Computed values

With PET-OMat-S (machine-learned potential), we obtain for 10H-SiC (P3m1) a unit cell volume of 209.8 Å³, a number of atoms in the cell of 20 and a volume per atom of 10.49 Å³.